[r2SCAN+U] Ca2FeSbO6 (P21/m): energy above the hull (EAH) = 19 meV/atom, mass per unit volume = 5.01 g/cc, ΔHf (incl. SOC) = -2.449 eV per atom